DFT results

When an interstitial hydrogen atom (H$_{i}$) in rock-salt lead(II) selenide (growth conditions giving the lowest defect formation energy) is calculated with r2SCAN+rVV10 with HSE06 band edges, the formation energy (charge +1, Fermi level at VBM) is 1.31 eV and the formation energy (charge -1, Fermi level at VBM) is 2.49 eV.

When Co on Ge's site in Ge8Se7S in P-1 (site 2i at 0.33 0.73 0.63) is calculated with HSE06, the photoluminescence linewidth at 300 K for recombination of a valence-band hole with the defect in charge state -1 is 0.24 eV.

We ran r2SCAN on Ti2Ni3Cu3 in R32 and found that its elastic constant C$_{11}$ is 255 GPa, its elastic constant C$_{12}$ is 132 GPa, its elastic constant C$_{13}$ is 146 GPa, its elastic constant C$_{33}$ is 258 GPa, its elastic constant C$_{44}$ is 66.0 GPa and its elastic constant C$_{14}$ is 27.3 GPa.

When AlLaN$_{2}$ in I$\bar{4}$2d is calculated with HSE06, the average volume per atom is 14.0 Å³ per atom.

When Zn$_{2}$Ag$_{2}$KCl$_{7}$ in R32 is calculated with HSE06, the calculated energy gap is 4.61 eV.

When AuCu$_{6}$Si in Amm2 is calculated with r2SCAN (remark: metallic, and in good metals electrons carry most of the heat), the B/G ratio is 3.60, the longitudinal sound velocity is 4.66 km s⁻¹, the v$_{t}$ is 2.10 km s⁻¹, the v$_{m}$ is 2.37 km s⁻¹, the Θ$_{D}$ is 305 K and the minimum phonon thermal conductivity is 0.92 W/m-K.

When CaSr$_{2}$Ba$_{3}$S$_{6}$ in C2/m is calculated with r2SCAN+rVV10, the shear modulus is 30.9 GPa, the Young's modulus is 77.1 GPa, the transverse contraction ratio is 0.25, the crystallographic density D$_{x}$ is 3.90 g/cm³, the modulus of hydrostatic compression is 51.0 GPa and the universal anisotropy is 0.71.

When β-cristobalite-type GeO2 in I-42d (+2% biaxial strain in the (001) plane) is calculated with r2SCAN, the strain energy E$_{s}$ is 0.873 meV/atom and the mean in-plane stress (negative in compression) is 0.703 GPa.